Simulation summary

trigonal Sr3NbFe2S9 (P-3m1) was studied in DFT-PBEsol, where its E_f equals -1.1 eV/atom.